{"compound": "triclinic C8H20N6NiS2", "space_group": "P-1, triclinic", "method": "HSE06", "calculated least direct gap [eV]": 3.62, "calculated band gap with spin-orbit coupling [eV]": 3.61}
{"compound": "A15 Mo3Ge", "space_group": "Pm-3n, cubic", "system": "at 600 K", "method": "r2SCAN", "remark": "metallic, and in good metals electrons carry most of the heat; by r2SCAN, their part is 48 W/(m K) at 300 K; the lattice part leaves out scattering by electrons, so may be too high", "lattice thermal conductivity [W/(m K)]": 15, "isotopically pure lattice thermal conductivity [W/(m K)]": 17, "lattice thermal conductivity in 100 nm grains [W/(m K)]": 11, "lattice thermal diffusivity [mm²/s]": 5.4, "isochoric heat capacity [MJ/(m³ K)]": 2.70, "heat capacity weighted anharmonic linewidth percent of frequency": 0.50}
{"compound": "orthorhombic tantalum monoboride", "space_group": "Cmcm, orthorhombic", "system": "at 600 K", "method": "r2SCAN", "remark": "metallic, and in good metals electrons carry most of the heat; by r2SCAN, their part is 81 W/(m K) at 300 K; the lattice part leaves out scattering by electrons, so may be too high", "lattice thermal conductivity (a) [W/(m K)]": 52, "lattice thermal conductivity (b) [W/(m K)]": 41, "lattice thermal conductivity (c) [W/(m K)]": 64}
{"compound": "orthorhombic MnSnSb2O8", "space_group": "Cmmm, orthorhombic", "system": "(010) face, 6.8 Å film", "method": "r2SCAN", "remark": "not the ground state", "surface energy [J/m2]": 0.60}